In2GaAlSb4 (Cm) by DFT-PBE -> conventional cell volume 530.2 Å³, number of atoms in the cell 16